Within r2SCAN+rVV10, Sn2Sb2Se5 in P-3m1, No. 164 is found to have a ⟨q_Bader⟩(Sn) of 0.93 e, a ⟨q_Bader⟩(Sb) of 0.97 e and a ⟨q_Bader⟩(Se) of -0.76 e.
the NaSrBO3 (001) surface in P21/c, No. 14 (outermost layer Na, subsurface O) was studied in r2SCAN, where its surface energy per unit area equals 0.67 J/m^2.
Within r2SCAN+rVV10, CaGeSe2 in Pm, No. 6 is found to have a G of 23.3 GPa, a Young's modulus of 59.4 GPa, a Poisson coefficient of 0.27, a ρ_calc of 4.49 g/cm^3, a K of 43.0 GPa and a universal anisotropy of 2.1.
Tc2N in P63/mmc, No. 194 was studied in r2SCAN, where its number of 4d electrons per technetium atom in filled states equals 5.7, its Tc 4d-band center vs. EF (occupied states) equals -3.75 eV, its number of 2p electrons per nitrogen atom in filled states equals 4.0 and its N 2p-band center vs. EF (occupied states) equals -6.46 eV.
MgCd2S3 in P-3m1, No. 164 (-0.5% biaxial strain in the (0001) plane) was studied in r2SCAN, where its strain perpendicular to the (0001) plane equals 0.386 %.
Ni2Ge on InAs(001) was studied in r2SCAN, where its interface energy E_int equals 1.03 J/m^2.
Y2Rh12Ge7 in P-6, No. 174 was studied in r2SCAN, where its cell volume per atom equals 15.6 Å3/atom.
Within r2SCAN+U, Y2BiFeO7 in Imma, No. 74 is found to have a hole effective mass along [100] of 1.4 m_0, a hole mass along the b-axis of 1.8 m_0 and a hole mass parallel to the c-axis of 12 m_0.
Within r2SCAN, Mn3FeIr12 in P4/mmm, No. 123 is found to have an absolute value of the spin moment μS at the Mn site (SOC included) of 3.42 μB, an absolute value of the spin moment μS at the Fe site (SOC included) of 3.17 μB and a spin contribution to the total magnetic moment with SOC of 0.67 μB per formula unit.
Zr3NiRhPtAl3 in P-6, No. 174 was studied in r2SCAN, where its number of 5d electrons per platinum atom in filled states equals 8.8, its Pt 5d-band center vs. EF (occupied states) equals -4.07 eV, its number of 3p electrons per aluminum atom in filled states equals 2.4 and its Al 3p-band center vs. EF (occupied states) equals -2.96 eV.
Within r2SCAN+rVV10, Li2AgBiI6 in R3, No. 146 is found to have an energy above the ground-state hull of 28 meV per atom, a cohesive energy of the solid of 2.55 eV/atom, a ρ_calc of 5.40 g/cm^3 and a formation energy per atom including spin-orbit coupling of -0.743 eV/atom.
ZrZn8 in I4/mmm, No. 139 was studied in r2SCAN, where its reflectivity at 450 nm equals 62 %, its reflectivity at 550 nm equals 61 %, its reflectivity at 633 nm equals 62 % and its reflectivity at 650 nm equals 63 %.
Within r2SCAN+rVV10 shifted to the HSE06 gap, BaCdS2 in Pnma, No. 62 is found to have a calculated onset–gap separation (E_onset − E_gap) of 0.25 eV, a direct-transition absorption onset at α = 10 × 10⁴ cm⁻¹ of 3.60 eV, an α at 589 nm (direct transitions only) of 0.00 per μm and a limiting efficiency of a 0.5-micrometre-thick solar cell based on the direct absorption spectrum of 6.3 %.
Within r2SCAN with spin–orbit coupling, CaMg2CrN4 in Pmn21, No. 31 is found to have an intrinsic σ/τ along the a axis at 900 K of 0.00010 ×10¹⁸ per Ω m s, an intrinsic σ/τ along b at 900 K of 4.6e-05 ×10¹⁸ per Ω m s and a σc/τ (undoped, 900 K) of 7.8e-05 ×10¹⁸ per Ω m s.
LaYMn4Si4 in P4/mmm, No. 123 was studied in r2SCAN, where its bulk modulus B0 equals 89 GPa.
Ra2AcOsO6 in Fm-3m, No. 225 was studied in r2SCAN, where its nearest-neighbour Os–O distance equals 1.97 angstrom, its nearest-neighbour Ac–O distance equals 2.43 angstrom and its nearest-neighbour Ra–O distance equals 3.12 angstrom.
CePd2In in Fm-3m, No. 225 was studied in SevenNet-0 (machine-learned potential), where its frequency of the lowest Γ-point optical mode (negative values denote imaginary frequencies) equals 52.58 1/cm.
Y2Te3 in C2/c, No. 15 was studied in r2SCAN shifted to the HSE06 gap with spin–orbit coupling, where its long-wavelength refractive index equals 2.92, its high-frequency dielectric constant ε∞ equals 8.54, its index of refraction n for 589 nm light equals 3.99, its long-wavelength birefringence equals 0.048, its birefringence at 589 nm equals 0.185 and its direct-transition absorption onset at α = 1 × 10⁴ cm⁻¹ equals 1.77 eV.
the KPrTe2(10-14) [R-3m]/CaSc2O4(001) [Pnma] heterojunction was studied in r2SCAN+rVV10 with HSE06 band edges (remark: 4f levels left out), where its valence-band offset (KPrTe2 minus CaSc2O4) equals 3.18 eV and its conduction-band offset (KPrTe2 minus CaSc2O4) equals -0.42 eV.
Within r2SCAN, LaRhCu in Imma, No. 74 is found to have a bulk modulus B0 of 110 GPa.
N-type conduction in rock-salt MgSe was studied in HSE06 with spin–orbit coupling, where its 300 K Seebeck coefficient when doped to 1e+18 carriers per cubic centimeter equals -431 uV/K, its 300 K Seebeck coefficient when doped to 1e+19 carriers per cubic centimeter equals -238 uV/K and its 300 K Seebeck coefficient when doped to 1e+20 carriers per cubic centimeter equals -83 uV/K.
Within r2SCAN, the HfVMo (010) surface in Imma, No. 74 is found to have a WF of 3.86 eV.
Li2Ti2O5 in C2/m was studied in r2SCAN, where its cell volume per atom equals 12.6 Å3/atom.
Rb4TlCu3F12 in Im-3m, No. 229 was studied in r2SCAN+U, where its magnetic moment per atom equals 0.10 μB per atom.
chalcopyrite MgSnAs2 (at 600 K) was studied in r2SCAN+rVV10, where its κph ∥ a equals 5.7 W/mK, its lattice thermal conductivity κl in the b direction equals 5.7 W/mK and its lattice part of the thermal conductivity along c equals 6.0 W/mK.
ZnVF5 in C2/c, No. 15 was studied in r2SCAN+U, where its electron DOS effective mass equals 27 m_0, its 300 K effective density of conduction-band states NC equals 3.5e+21 cm^-3, its splitting between the lowest CB and the next like-spin CB equals 1.15 eV, its hole DOS effective mass equals 42 m_0, its effective density of states for holes at T = 300 K equals 6.8e+21 cm^-3 and its energy separation to the next valence band of the same spin equals 0.16 eV.
Mg7Ga5 in C2/m, No. 12 was studied in r2SCAN, where its DOS at the Fermi level equals 0.36 per eV per atom.
When Pd on C (graphite) is measured, the work of adhesion is 2.5 J/m² (1833 K, liquid metal, contact angle). Within r2SCAN+rVV10, Pd(111) on top of diamond-structured C(111) (remark: this method failed its lab check) is found to have a separation work of 2.16 J/m^2, a work of adhesion (capped at twice the metal surface energy) of 2.16 J/m^2 and a θc of 82 deg.
Within r2SCAN, Sc4Ni2Cu in R-3m, No. 166 (remark: metallic, and in good metals electrons carry most of the heat) is found to have a Pugh's ratio B/G of 3.12, a longitudinal elastic wave velocity (vl) of 5.13 km s⁻¹, a S-wave velocity VS of 2.43 km s⁻¹, an average acoustic velocity of 2.74 km s⁻¹, a Debye temperature TD of 312 K and a theoretical minimum κL of 0.82 W/mK.
Within r2SCAN+rVV10, Li2Pb3Se4 in C2/m, No. 12 is found to have an energy offset between the first and second valence bands of 0.45 eV.
Within r2SCAN with spin–orbit coupling, p-type conduction in TlSb4F13 in I-4, No. 82 (remark: The holes are so heavy that they may hop rather than move in bands, which the calculation assumes) is found to have a 600 K Seebeck coefficient when doped to 1e+18 carriers per cubic centimeter of 764 uV/K, a 600 K Seebeck coefficient when doped to 1e+19 carriers per cubic centimeter of 566 uV/K, a 600 K Seebeck coefficient when doped to 1e+20 carriers per cubic centimeter of 367 uV/K and a 600 K Seebeck coefficient when doped to 1e+21 carriers per cubic centimeter of 166 uV/K.
Ge3As2Te6 in R3m, No. 160 was studied in r2SCAN+rVV10 (remark: without LO-TO splitting), where its highest optical phonon frequency at Γ equals 203 1/cm.